* Sc5Zn4Al (space group P4/mmm): r2SCAN ⟨q_Bader⟩(Sc) 1.42 e, ⟨q_Bader⟩(Zn) -1.43 e, ⟨q_Bader⟩(Al) -1.37 e
* La5C (space group R-3m): LDA average DOS within approximately ±0.2 eV of the Fermi level 1.101 states/eV per atom
* Sr2CoRhO6 (space group C2/m): r2SCAN+U (remark: One structure of this formula that might lie lower, Sr2CoRhO6 (from our own calculations, space group P-1, with 40 atoms in its primitive cell), went uncalculated, so the energy above the hull may be too low) distance to the convex hull 0.0 meV/atom
* Hf2FePt9 (space group P4/mmm): r2SCAN highest spin moment in any atom-centred sphere 3.68 μ_B
* Zr5Sn3O (space group P63/mcm), treated as non-magnetic: r2SCAN modulus of rigidity (G) 67.2 GPa, Young's modulus 172 GPa
* MgZnS2 (space group P-4m2), Eu_Zn, at the chemical potential limit most favorable to the defect: r2SCAN with HSE06 band edges formation energy ΔE_f with the Fermi level at the center of the bandgap 1.31 eV
* CaHgZn2S4 (space group I-42m): r2SCAN volume 23.5 Å³/atom
* CoIrZnAl (space group F-43m): r2SCAN ⟨q_Bader⟩(Co) -0.28 e, ⟨q_Bader⟩(Ir) -2.24 e, ⟨q_Bader⟩(Zn) 0.43 e, ⟨q_Bader⟩(Al) 2.09 e